Computed values

According to r2SCAN+rVV10, LaIrS<sub>3</sub> [Pnma] has a net moment of 0.00 μB/atom. At the HSE06 + spin-orbit coupling level, electron carriers in chalcopyrite InAlAs<sub>2</sub> shows a highest power factor over relaxation time (with a coefficient of at least 100 microvolt per K, 300 K) of 1.2 ×10¹⁰ W/(m K² s). At the TASK level, Cd<sub>2</sub>Si<sub>2</sub>P<sub>3</sub>As [C2] shows a hole mass (harmonic mean over directions) of 0.289 m_e. According to r2SCAN + spin-orbit coupling, Tl<sub>2</sub>Ca<sub>3</sub>Cl<sub>8</sub> [C2/m] has a valence spin splitting of 0.00 meV, a valence spin splitting coefficient α of 0.00 eV Å, a conduction spin splitting of 0.00 meV and a conduction spin splitting coefficient α of 0.00 eV Å. According to r2SCAN+U+rVV10, InCrVCl6 [P312] has a nearest neighbours (Cr–Cl) of 2.37 Å, a nearest neighbours (V–Cl) of 2.48 Å and a nearest neighbours (In–Cl) of 3.09 Å. At the DFT-r2SCAN level, Sc<sub>3</sub>Co<sub>8</sub>Sn [R3m] shows a density of 7.27 g/cm³, an energy above competing phases of 24 meV/atom, a cohesive energy of 4.66 eV/atom and a states at Fermi level of 0.84 per eV per atom. At the DFT-r2SCAN level, Sc<sub>3</sub>Ru<sub>4</sub>Ga [P4/mmm] shows an interband ε2 (3 eV) of 13 and an interband ε2 (5 eV) of 13. According to HSE06+D3, Ag<sub>2</sub>ICl<sub>2</sub> [Immm] has an energy of formation of -0.37 eV/atom. At the r2SCAN and r2SCAN+rVV10 level, Al<sub>2</sub>SbAs [P-4m2] (remark: signs depend on the cell's orientation) shows a Pockels coefficient (r13) of -1.18 pm/V and a Pockels coefficient (r51) of -1.06 pm/V. At the DFT-r2SCAN level, Nb<sub>2</sub>Rh<sub>4</sub>Zn<sub>3</sub> [C2/m] shows an interband ε2 (0.5 eV) of 43, an interband ε2 (0.75 eV) of 39, an interband ε2 (1 eV) of 33, an interband ε2 (1.25 eV) of 33, an interband ε2 (1.5 eV) of 31 and an interband ε2 (2 eV) of 28. At the r2SCAN + spin-orbit coupling level, p-type transport in claudetite (As<sub>2</sub>O<sub>3</sub>) [P2<sub>1</sub>/c] shows a Seebeck coefficient at 300 K (doping 1e+18 per cm³) of 680 μV/K, a Seebeck coefficient at 300 K (doping 1e+19 per cm³) of 482 μV/K, a Seebeck coefficient at 300 K (doping 1e+20 per cm³) of 286 μV/K and a Seebeck coefficient at 300 K (doping 1e+21 per cm³) of 111 μV/K. At the DFT-r2SCAN level, AgBi3O4Cl2 [Amm2] shows an electron mass (along b) of 0.35 m_e, an electron mass (along a) of 0.36 m_e and an electron mass (along c) of 4.9 m_e.